Computed values

Calculations on InMg2CuSe4 in I-42m with r2SCAN meta-GGA yield an enthalpy of formation of -1.0 eV atom⁻¹.
Calculations on the point defect Va_V in scandium vanadate in Cmcm (in the growth that favours it most) with r²SCAN with HSE06 band edges (remark: further charges may be stable) yield a formation energy with the Fermi level at midgap of 5.95 eV.
With r2SCAN meta-GGA, we obtain for TiCs3F7 in P4/mbm a frequency of the most intense IR-active phonon of 552 1/cm, an infrared intensity IIR of the strongest IR-active phonon of 1510 km/mol, an infrared intensity sum of 3186 km/mol and a highest LO frequency of the IR-active modes of 637 1/cm.
Calculations on Cd5Zn3Rb2P2As4 in Fmm2 with r2SCAN meta-GGA yield a conduction-band effective mass of 0.26 m₀.
With r²SCAN+rVV10, we obtain for the (111) facet of Os3Ge3As4 in Im-3m a surface formation energy of 1.0 J m-2.
With mBEEF, we obtain for CdSrBaTeO6 in Cm a conduction-band effective mass of 0.36 m₀.
With HSE06 hybrid DFT, we obtain for NbNaKOF5 in P4/nmm a calculated minimum direct energy gap of 6.50 eV and a bandgap calculated with spin–orbit coupling (SOC) of 6.50 eV.
With r2SCAN meta-GGA, we obtain for LaSr2SbO6 in P21/c a 1D u_rms(Sr) at 298 K of 0.091 Å, a 1D u_rms(La) at 298 K of 0.072 Å, a 1D u_rms(Sb) at 298 K of 0.057 Å and a 1D u_rms(O) at 298 K of 0.098 Å.
With r²SCAN+rVV10, we obtain for Ag2Y2Te3Se in Cm a ratio of bulk to shear moduli (K/G) of 2.09, a longitudinal speed of sound of 3.61 km s⁻¹, a vt of 1.95 km s⁻¹, a Debye sound velocity vD of 2.18 km s⁻¹, a θ_Debye of 214 K and a κ_min of 0.45 W m-1 K-1.
With r2SCAN meta-GGA, we obtain for the (111) facet of β-cristobalite silica in Fd-3m (terminated by half a plane of O over Si) a surface formation energy of 1.9 J m-2. In the lab, SiO2 (amorphous) shows a mean surface energy of 0.259 J/m² (296 K, surface enthalpy, dried precipitated silica gel, heat of solution calorimetry).
Calculations on Pd5Co in P4/mmm with PBEsol+DMFT (remark: not the ground state) yield a largest paramagnetic-state d-shell local moment at long times of 1.874 Bohr magnetons and a max. d-shell μ_inst of 2.016 Bohr magnetons.
Calculations on Tl5AmS4 in C2/m with r²SCAN+rVV10 yield a Tl 6s electron count per atom (filled states) of 1.7, an occupied Tl 6s band centre relative to EF of -4.96 eV, a Tl 6p electron count per atom (filled states) of 1.1, an Am 6d electron count per atom (filled states) of 2.0, an Am 5f electron count per atom (filled states) of 6.4 and an occupied Am 5f band centre relative to EF of -0.93 eV.
Calculations on SrLaAg2Ge2 in P-3m1 with r2SCAN meta-GGA yield a min. optical phonon freq. at Γ (imag. as negative) of 64.05 1/cm.
With optPBE-vdW, we obtain for Zn2AsBr in I-42d a second-order elastic constant C13 of 28.62 GPa, a second-order elastic constant C33 of 55.44 GPa, a second-order elastic constant C44 of 14.19 GPa, a Voigt-Reuss-Hill Poisson ratio ν_VRH of 0.339, an aggregate compressional wave velocity VP of 3.405 km s⁻¹ and an isotropic aggregate VS of 1.679 km s⁻¹.
With HSE06 hybrid DFT, we obtain for TlBa2Cu2CmO7 in Pmm2 a calculated minimum direct energy gap of 2.17 eV.
Calculations on GdBaO3 in R-3c with r²SCAN+rVV10 yield an enthalpy of formation of -3.0 eV atom⁻¹.